DFT results

Q: What does r2SCAN meta-GGA give for YCrO₄F (space group C2/m)?
A: The splitting of the top two valence bands is 0.16 eV.